DFT results

CsBeVO4 [P63] was studied in r²SCAN+rVV10, where its magnetic moment equals 0.00 μB per formula unit. ZnHfTeO6 [P321] was studied in r²SCANh, where its magnetic moment equals 0.00 μB per formula unit. Within r²SCAN+rVV10, monoclinic Ba3Ca2Si2N6 [C2/c] is found to have a net magnetic moment of 0.00 μB/formula unit. Within rev-vdW-DF2, HfZrV2Se2Te6 [Pm] (remark: another spin order may be lower) is found to have a total magnetic moment of 2.70 μB/formula unit. CuCo2Sn2 [Pmma] was studied in r2SCAN (remark: another spin order may be lower), where its magnetic moment equals 1.07 μB per formula unit. Within PBEsol, Co5NiAl2 [I4/mmm] (remark: another spin order may be lower) is found to have a total magnetic moment of 6.57 μB per formula unit. orthorhombic Cs4AgHgO4 [Cmmm] was studied in r2SCAN, where its total spin moment equals 1.0 μB/formula unit. monoclinic MnCoGeSi11 [P21] was studied in PBE, where its total magnetic moment equals 0.00 μB per formula unit. Within r²SCAN+U, LiCu2FeAl2O6 [R-3m] is found to have a net moment of 0.00 μB per formula unit. Within r2SCAN, cubic InZr7N8 [Fm-3m] is found to have a total spin moment of 0.00 μB/formula unit. Within r2SCAN, Sr2Pd2Cd [Immm] is found to have a magnetic moment of 0.00 μB/formula unit. trigonal V4CP3 [P-3m1] was studied in r2SCAN, where its total spin moment per formula unit equals 0.00 μB. hexagonal hafnium diboride was studied in r2SCAN, where its total spin moment equals 0.00 μB/formula unit. Within r²SCAN+rVV10, BBi [P63mc] is found to have a total spin moment of 0.00 μB per formula unit. Within PBEsol, monoclinic copper thiochromite [P2/m] (remark: other calculations of this phase find no net moment) is found to have a net magnetic moment of 5.05 μB/formula unit. Within r²SCAN+rVV10, orthorhombic Sr2MgP2 [Pnma] is found to have a total magnetic moment of 0.00 μB per formula unit. Within r²SCAN+rVV10, cubic Ca3SiO [Pm-3m] is found to have a magnetic moment of 0.00 μB/formula unit. Within r2SCAN, orthorhombic Sr2Fe4GeP3 [Amm2] is found to have a net magnetic moment per formula unit of 0.00 μB. Within HSE12, AcFeO6I [P312] (remark: other calculations of this phase find no net moment) is found to have a total magnetic moment of 4.00 μB/formula unit. Within r²SCAN+U, RhMoO4 [Cmmm] is found to have a total magnetic moment of 0.07 μB/formula unit. orthorhombic BaCuInS3 [Pna21] was studied in r²SCAN+rVV10, where its magnetic moment equals 0.00 μB per formula unit. Within r2SCAN, monoclinic NaCaBO3 [C2/c] is found to have a magnetic moment of 0.00 μB/formula unit. Within r2SCAN, tetragonal HfGeSe [P4/nmm] is found to have a magnetic moment of 0.00 μB per formula unit. tetragonal CuNi6O12 [I41/amd] was studied in r2SCAN, where its net moment equals 1.00 μB per formula unit.